First-principles data

Crystal & Space group & System & Theory & Magnetic moment [μB per atom] \\
\hline
PtFe$_{3}$B$_{2}$ & Fmm2 & on the lattice of Fe3NiB2 & optB86b-vdW & 1.0 \\